First-principles data

Compound	Space group	Theory	Average partial charge on barium by Bader partitioning [e]	Average partial charge on gallium by Bader partitioning [e]	Average partial charge on silicon by Bader partitioning [e]
Ba2GaSi	P21/m	r2SCAN meta-GGA	1.13	-0.87	-1.39